crystal; space group; case; experiment; method; remark; result
CaAl2B2O7; R32; at 4 GPa; -; r2SCAN meta-GGA; without LO-TO splitting; maximum zone-center phonon frequency (no LO-TO splitting) 1316 cm^-1
Sr12MgZn6; Im-3; -; -; r2SCAN meta-GGA; -; magnetization M 0.05 μB/atom
Gd3AlCrS7; P1; -; -; r2SCAN meta-GGA; -; "fully spin-polarised energy range at the top of the valence band 0.01 eV; CBM offset between the two spin channels 0.01 eV"
BaAgAlF6; P312; -; -; HSE06+BSE; -; "binding energy of the lowest zero-momentum exciton 2.450 eV; spectral reflectance at 589 nm 4.419 %; refractive index at 589 nm 1.532"
Ta3In; P4/mmm; -; -; r2SCAN meta-GGA; -; "unscreened Drude ħω_p 3.93 eV; minimum unscreened ħω_p over polarizations 3.12 eV; position of the lowest plasmon resonance 19.98 eV; absorptance averaged over the solar spectrum in the opaque limit 44 %; daylight transmission at 10 nm thickness 22 %; spectral width of the hyperbolic regime 0.00 eV"
SrSi0.75Ge0.25O3; C2/c; random alloy; -; r2SCAN meta-GGA; -; ΔHf -3.08 eV per atom
RbInH2; Pnma; -; -; r2SCAN meta-GGA; -; "minimum In–H interatomic distance 1.82 Å; minimum Rb–H interatomic distance 2.95 Å"
ZrBi2Sb; Cmc2_1; -; -; r2SCAN meta-GGA; -; average volume per atom 27.1 Å³/atom
InAl5As4P2; P3m1; -; -; GGA-PBEsol; -; "frequency of the lowest Γ-point optical mode (negative values denote imaginary frequencies) 40.31 cm^-1; average κL at 300 K 29.27 W m⁻¹ K⁻¹; phonon thermal conductivity perpendicular to the c-axis at 300 K 34.92 W m⁻¹ K⁻¹; average lattice thermal conductivity of the isotopically pure crystal at 300 K 29.30 W m⁻¹ K⁻¹"
antiperovskite Ca3PN; Pnma; 300 K; -; r2SCAN meta-GGA; -; "frequency ω at which the normalized cumulative κL of 100 nm grains reaches 50% 103 cm^-1; frequency ω at which the normalized cumulative κL of 100 nm grains reaches 90% 370 cm^-1"
triiron aluminide; I4/mmm; -; -; r2SCAN meta-GGA; -; "real part of the dielectric function at 633 nm -1.4; dielectric loss factor ε″ at 633 nm wavelength 20"
NbP4O12; C2/c; -; -; HSE06 hybrid DFT; -; magnitude of the largest Nb magnetic moment within atomic spheres 0.49 μB
Pu2(CN2)3; C2/m; -; -; r2SCAN meta-GGA; -; "mean on-site force constant Φii of Pu 176 N/m; mean on-site force constant Φii of C 853 N/m; mean on-site force constant Φii of N 479 N/m"
3C-elemental silver; -; -; longitudinal speed of sound 3650 m/s (298 K), transverse speed of sound 1.61 km/s (isotropic), Debye temperature 215 K (representative value); AM05; -; "longitudinal elastic wave velocity 3.90 km s⁻¹; transverse sound velocity vt 1.82 km s⁻¹; θD 235 K"
WCrB; Pnma; -; -; r2SCAN meta-GGA; -; "free-carrier plasma frequency 4.44 eV; Fermi-surface rms average of vF 3.72 ×10⁵ m/s; ρλ 9.89 ×10⁻¹⁶ Ω m²; smallest intraband plasma frequency 3.99 eV; max. plasma freq. 5.10 eV; ρλ along the most favorable axis 7.89 ×10⁻¹⁶ Ω m²"
BaNi(PO4)2; C2/m; -; -; r²SCAN+U; -; "avg. Bader vol. (Ba) 24.5 Å³; avg. Bader vol. (Ni) 6.5 Å³; avg. Bader vol. (P) 2.9 Å³; avg. Bader vol. (O) 14.3 Å³"
C9H14N2O2S2; P-1; -; -; r²SCAN+rVV10; -; "elastic stiffness C24 -2.2 GPa; elastic stiffness C25 -1.0 GPa; elastic stiffness C26 0.7 GPa; elastic stiffness C34 6.0 GPa; elastic stiffness C35 0.7 GPa; elastic stiffness C36 1.0 GPa"
TiCoNiRh; Pmmm; -; -; r²SCAN+SOC; -; "Ti orbital magnetic moment (spin quantization axis along a) -0.003 μB; Co orbital magnetic moment (spin quantization axis along a) 0.072 μB; Ni orbital magnetic moment (spin quantization axis along a) 0.008 μB"
Ag3Sn2GeTe6; C2/m; -; -; r²SCAN+rVV10; -; "avg. Bader vol. (Ag) 20.2 Å³; avg. Bader vol. (Sn) 22.4 Å³; avg. Bader vol. (Ge) 19.7 Å³; avg. Bader vol. (Te) 32.0 Å³"
Cs3AuC4N4; R3c; -; -; HSE06 hybrid DFT; -; incompressibility 11 GPa
IrTe2 contact to PtS2 monolayer; -; -; -; r²SCAN+rVV10; -; "work of separation without relaxation 0.342 J m⁻²; monolayer–substrate separation 3.12 Å; WF of the contact 5.13 eV"
HfZrO4; Pc; Sr on Hf's site next to Ti on Hf's site, an ordered alloy; -; r2SCAN meta-GGA; -; metastable (−2/−1) defect level above the top of the valence band 0.36 eV
Ni7GaP2; I4/mmm; -; -; MACE-MPA-0 (machine-learned potential); -; frequency of the lowest Γ-point optical mode (negative values denote imaginary frequencies) 108.8 cm^-1
LiSrPuCl6; P-31c; -; -; r²SCAN+U; -; ΔHf -2.46 eV per atom
MgMnGe2O6; C2/c; 600 K; -; r²SCAN+U; -; "frequency ω at which the normalized cumulative κL of 100 nm grains reaches 50% 82 cm^-1; frequency ω at which the normalized cumulative κL of 100 nm grains reaches 90% 256 cm^-1"
RbKSn2Bi2; P3m1; -; -; GGA-PBEsol; -; calculated E_LUMO − E_HOMO 0.121 eV
Ca3SnH2; Cmcm; -; -; r2SCAN meta-GGA; -; wavenumber of the highest-lying longitudinal polar phonon 1129 cm^-1
TlCrOsO6; P312; -; -; HSE06 hybrid DFT; -; calculated Eg 0.00 eV
Cu6TaNbSe8; F-43m; -; -; HSE06 hybrid DFT; -; calculated Eg 2.30 eV
Ba4P2S; Fd-3m; at 300 K; -; r²SCAN+rVV10; -; "median mean free path (MFP) of heat-conducting phonons 25 nm; median group velocity of heat-carrying phonons 1.6 km s⁻¹; median lifetime of the phonons responsible for heat conduction 14 ps"
CsRbOsO4; I-4; -; -; r²SCAN+rVV10; -; "ΔE_hull 97 meV/atom; crystal binding energy relative to isolated atoms 4.57 eV per atom; crystallographic density Dx 4.33 g cm⁻³; heat of formation with spin-orbit effects included -1.487 eV per atom"
Ga3AlP4; I-42m; -; -; r2SCAN meta-GGA; -; "mean linear CTE at 300 K 4.9 ppm/K; linear thermal expansivity α averaged over the range 300–1000 K 5.8 ppm/K; coefficient of thermal expansion at 300 K in the full quasiharmonic approximation 5.0 ppm/K; Gruneisen constant at 300 K 0.73; thermal pressure coefficient at 300 K 1.3 MPa/K; zero-point volume expansion 0.47 % of volume"